rhombohedral O8 Rb1 S2 V1 (R-3) (300 K) was studied in r²SCAN+U, where its cubic-to-harmonic force ratio in percent at classical thermal displacements equals 14, its percent of heat-carrying phonon scattering due to four-phonon processes equals 18 and its 100 × κC/(κP + κC) equals 12.
Within r²SCAN+rVV10, ZnInAlSe4 (I-4) (at 300 K) is found to have a cubic-to-harmonic force ratio in percent at classical thermal displacements of 18, a percent of heat-carrying phonon scattering due to four-phonon processes of 9 and a 100 × κC/(κP + κC) of 1.
Within r²SCAN+U, monoclinic Fe1 O4 Ru1 (P2_1/c) (600 K) is found to have a cubic-to-harmonic force ratio in percent at classical thermal displacements of 21, a percent of heat-carrying phonon scattering due to four-phonon processes of 8 and a 100 × κC/(κP + κC) of 8.
Al4GeS7 (Pmn21) (at 300 K) was studied in r2SCAN, where its cubic-to-harmonic force ratio in percent at classical thermal displacements equals 18, its percent of heat-carrying phonon scattering due to four-phonon processes equals 32 and its 100 × κC/(κP + κC) equals 43.